At the PBEsol level, monoclinic Ba2LaTaO6 (space group C2/m) shows a unit-cell volume (Z = 2) of 316.9 Å³.
According to r2SCAN, tetragonal CoIr3 (space group I4/mmm) (remark: doubtful) has a unit-cell volume (Z = 2) of 108.5 Å³ and a volume per atom of 13.56 Å³.